DFT results

[r2SCAN] VMoC [P3m1], interstitial Be (remark: with one C atom pushed out of its site, with the framework broken): binding energy of a single interstitial Be atom = -1.45 eV